DFT results

* scandium monogermanide (ScGe) (space group Cmcm): r2SCAN Ge-site V_zz -9.97 ×10²¹ V/m², η of the EFG at Ge 0.29, unsigned quadrupole coupling constant (QCC) of Ge 47.3 MHz, highest-frequency Ge NQR line 7.82 MHz
* Ba4Rh3NbO12 (space group R-3m): r2SCAN shear modulus G 61.1 GPa, modulus of elasticity 160 GPa, Poisson's coefficient ν 0.31, theoretical density 6.95 g/cm3, bulk modulus under hydrostatic loading 138 GPa, elastic anisotropy (universal index) 0.40
* Gd4Au2O9 (space group Pbcn): r2SCAN electron DOS effective mass 1.6 mₑ, N_c at 300 K 5e+19 cm^-3, splitting between the lowest CB and the next like-spin CB 0.10 eV, valence-band hole effective mass 5.8 mₑ, effective hole mass for density of states calculations 7.1 mₑ, valence-band effective DOS at 300 K 4.8e+20 cm^-3
* Ca2OSe (space group Pmmm): r2SCAN theoretical density 3.60 g/cm3, decomposition energy (negative if stable) 109 meV per atom, cohesive energy per atom 5.05 eV atom⁻¹
* HfRhZn (space group Cmcm): r2SCAN elastic stiffness constant C44 70.7 GPa, elastic stiffness constant C55 98.0 GPa, elastic stiffness constant C66 59.6 GPa
* SrCu2O3(1 1 1) surface (space group Cmmm), O-terminated, with Cu beneath, from the bulk band edges: HSE06 valence band maximum below the vacuum level 5.24 eV
* C13H12Cl3N3Zn (space group P-1): r2SCAN+rVV10 shifted to the HSE06 gap theoretical onset–gap separation (E_onset − E_gap) 0.01 eV, direct absorption onset at α = 10 μm⁻¹ 2.61 eV, direct contribution to the absorption coefficient at 589 nm 0.00 per μm, limiting efficiency of a 0.5-micrometre-thick solar cell based on the direct absorption spectrum 12.9 %
* MgAl2GeN4 (space group Pmn21): G0W0@r2SCAN theoretical smallest vertical QP gap minus fundamental QP gap (G₀W₀ without e–h interaction) 0.00 eV
* Zr3Cu3Zn8 (space group Immm): r2SCAN volume-normalized absorption cross section of a small nanosphere in water (400–700 nm) 19 μm²/μm³, volume-normalized absorption cross section of a small nanosphere in water (700–1350 nm) 5.2 μm²/μm³
* V7W6 (space group R-3m): r2SCAN 3d-projected local density of states at the Fermi level per eV per vanadium atom 0.72, 5d-projected local density of states at the Fermi level per eV per tungsten atom 0.49
* LaCuZnIn (space group F-43m): r2SCAN wavelength of the reflectance dip 410 nm, reflectance R(λ_dip) 43 %
* Mn2Pt10AsP (space group I4/mmm): HSE06 theoretical energy gap 0.00 eV
* Sr4RhO6 (space group R-3c): r2SCAN V/N 14.7 Å³ per atom
* tungstenite (tungsten disulphide) (space group P63/mmc), +1.2% shear strain between [11-20] and [1-100]: r2SCAN+D3(BJ) (remark: doubtful) CBM effective mass 0.54 mₑ
* ordered BeTe0.5Se0.5 (space group P-4m2): r2SCAN Be phonon band center 451 cm⁻¹, Te phonon band center 127 cm⁻¹, Se phonon band center 159 cm⁻¹
* ScPSe2S2 (space group P-1), electrons: r2SCAN with spin–orbit coupling thermoelectric power at 900 K and a carrier density of 1e+18 cm⁻³ -668 μV K⁻¹, thermoelectric power at 900 K and a carrier density of 1e+19 cm⁻³ -470 μV K⁻¹, thermoelectric power at 900 K and a carrier density of 1e+20 cm⁻³ -273 μV K⁻¹, thermoelectric power at 900 K and a carrier density of 1e+21 cm⁻³ -91 μV K⁻¹
* SrCa3Hf4O12 (space group Pm): r2SCAN electron DOS effective mass 0.92 mₑ, N_c at 300 K 2.2e+19 cm^-3, energy separation between the two lowest conduction bands 0.10 eV, valence-band hole effective mass 2.7 mₑ, effective hole mass for density of states calculations 3.8 mₑ, valence-band effective DOS at 300 K 1.9e+20 cm^-3
* BeB2C2 (space group P63/mmc): r2SCAN theoretical density 2.33 g/cm3, cohesive energy per atom 6.41 eV atom⁻¹
* ordered Ga0.5Al0.5N (space group P3m1), at 3 GPa: LDA CBM effective mass 0.25 mₑ
* barium oxalate (BaC2O4) (space group P-1): r2SCAN elastic stiffness constant C45 -4.4 GPa, elastic stiffness constant C46 -5.9 GPa, elastic stiffness constant C56 -8.3 GPa
* indium monoselenide (InSe) (space group Pnnm): PBEsol+D3(BJ) harmonic average of the effective mass of holes over crystal directions 0.431 mₑ [lab value: InSe (γ, R3m): hole mass 0.17 m_e (along c, photoluminescence)]
* dicalcium aluminate (Ca2Al2O5) (space group Fmmm), substitutional Mg impurity at the Al site (Mg_Al), site 8g at 0.32 0 0: r2SCAN with HSE06 band edges (remark: further charges may be stable) ZPL of the conduction-band-to-defect transition (initial charge state 0) 4.36 eV, Franck-Condon shift d_FC for capture of an electron by a center of charge 0 1.13 eV, mean phonon energy of the q → q − 1 electron-capture transition with q = 0 64 meV, lower bound on the electron–phonon coupling strength (Huang–Rhys S) for electron capture at defect charge 0 17.5, classical NMP barrier (e⁻ capture, initial charge state 0) 2.31 eV, E_em (radiative e⁻ capture, initial charge 0) 3.23 eV
* C10H7Br3N2O (space group P-1): r2SCAN+rVV10 hole eff. mass (25° from a) 5.1 mₑ, hole mass along an axis tilted 13° from [011] 11 mₑ, hole mass 22° off the (010) normal 20 mₑ
* Ru7B3 (0001) (P63mc)/ThSe2 (001) (Pnma) interface: r2SCAN+rVV10 minimum interfacial distance 2.44 Å, interfacial dipole energy 0.613 eV